Simulation summary

monoclinic Cs<sub>2</sub>TiBr<sub>4</sub>Cl<sub>2</sub> in C2/m, no. 12 was studied in r2SCAN+rVV10, where its band centre from the valence band top (filled shells, Cl 3p) equals -2.02 eV.

Within r2SCAN+rVV10, monoclinic PuHCl<sub>5</sub> in C2/c, no. 15 is found to have a band centre from the valence band top (filled shells, Cl 3p) of -1.99 eV.

Within r2SCAN+rVV10, KSn3Br7 in C2/m is found to have a band centre from the valence band top (filled shells, Br 4p) of -2.41 eV.

Within r2SCAN+rVV10, monoclinic Rb2ThI4Br2 in C2/m is found to have a band centre from the valence band top (filled shells, I 5p) of -1.11 eV, an electrons per atom (filled shells, Br 4p) of 5.4 and a band centre from the valence band top (filled shells, Br 4p) of -1.77 eV.

monoclinic BaSnS<sub>2</sub> in P2<sub>1</sub>/c, no. 14 was studied in r2SCAN+rVV10, where its band centre from the valence band top (filled shells, S 3p) equals -2.17 eV.

Within DFT (r2SCAN), trigonal Pa<sub>2</sub>GeSbH<sub>2</sub> in P-3m1, no. 164 is found to have a band centre from the valence band top (filled shells, Ge 4p) of -1.82 eV, an electrons per atom (filled shells, Sb 5s) of 1.4, a band centre from the valence band top (filled shells, Sb 5s) of -9.33 eV, an electrons per atom (filled shells, Sb 5p) of 3.2, a band centre from the valence band top (filled shells, Sb 5p) of -2.42 eV and an electrons per atom (filled shells, H 1s) of 1.0.

Within r2SCAN+U+rVV10, triclinic NaCu<sub>2</sub>TeCl<sub>8</sub> in P-1, no. 2 is found to have a band centre from the valence band top (filled shells, Cl 3p) of -2.78 eV.

Within r2SCAN+rVV10, orthorhombic Ba<sub>3</sub>GaAs<sub>3</sub> in Pnma, no. 62 is found to have a band centre from the valence band top (filled shells, As 4s) of -9.57 eV, an electrons per atom (filled shells, As 4p) of 4.5 and a band centre from the valence band top (filled shells, As 4p) of -1.36 eV.

Within r2SCAN+rVV10, KCeCl5 in C2/c is found to have a band centre from the valence band top (filled shells, Cl 3p) of -1.20 eV.

cubic Ca<sub>6</sub>CeTe<sub>8</sub> in Fm-3m, no. 225 was studied in r2SCAN+rVV10, where its band centre from the valence band top (filled shells, Te 5p) equals -1.46 eV.

Within r2SCAN+rVV10, tetragonal La<sub>5</sub>AuSe<sub>8</sub> in I-4, no. 82 is found to have a band centre from the valence band top (filled shells, Se 4p) of -2.66 eV.

Within r2SCAN+rVV10, orthorhombic PuI<sub>2</sub>Cl in Immm, no. 71 is found to have a band centre from the valence band top (filled shells, Cl 3p) of -3.45 eV.

cubic Ag<sub>7</sub>AsS<sub>6</sub> in P2<sub>1</sub>3, no. 198 was studied in DFT (r2SCAN), where its band centre from the valence band top (filled shells, S 3p) equals -3.09 eV.

Within r2SCAN+rVV10, monoclinic RbNaInCl<sub>3</sub> in P2<sub>1</sub>/m, no. 11 is found to have a band centre from the valence band top (filled shells, Cl 3p) of -2.33 eV.

Within r2SCAN+rVV10, monoclinic Sr2Ag2USe5 in C2/m is found to have a band centre from the valence band top (filled shells, Se 4p) of -2.81 eV.

orthorhombic TlBeMnS<sub>3</sub> in Cmcm, no. 63 was studied in DFT (r2SCAN), where its band centre from the valence band top (filled shells, S 3p) equals -2.92 eV.

Within r2SCAN+U+rVV10, triclinic KTl<sub>2</sub>MnCl<sub>6</sub> in P-1, no. 2 is found to have a band centre from the valence band top (filled shells, Mn 3d) of -3.73 eV, an electrons per atom (filled shells, Cl 3p) of 5.5 and a band centre from the valence band top (filled shells, Cl 3p) of -1.88 eV.

orthorhombic Ga<sub>3</sub>I<sub>2</sub>Br in Cmcm, no. 63 was studied in r2SCAN+rVV10, where its band centre from the valence band top (filled shells, Br 4p) equals -3.69 eV.

Within r2SCAN+rVV10, monoclinic In<sub>3</sub>AsSe<sub>3</sub> in Cm, no. 8 is found to have a band centre from the valence band top (filled shells, As 4p) of -2.76 eV, an electrons per atom (filled shells, Se 4p) of 4.5 and a band centre from the valence band top (filled shells, Se 4p) of -2.67 eV.

Within r2SCAN+rVV10, monoclinic CsPuSnSe<sub>3</sub> in P2<sub>1</sub>/m, no. 11 is found to have a band centre from the valence band top (filled shells, Sn 5s) of -6.62 eV, an electrons per atom (filled shells, Sn 5p) of 2.0, an electrons per atom (filled shells, Se 4p) of 4.6 and a band centre from the valence band top (filled shells, Se 4p) of -2.73 eV.

Within r2SCAN+rVV10, trigonal HgNpSnCl<sub>6</sub> in P312, no. 149 is found to have a band centre from the valence band top (filled shells, Sn 5s) of -5.23 eV, an electrons per atom (filled shells, Sn 5p) of 1.2, an electrons per atom (filled shells, Cl 3p) of 5.3 and a band centre from the valence band top (filled shells, Cl 3p) of -3.44 eV.

Within r2SCAN+rVV10, Cs2InP in Amm2 is found to have a band centre from the valence band top (filled shells, P 3p) of -1.62 eV.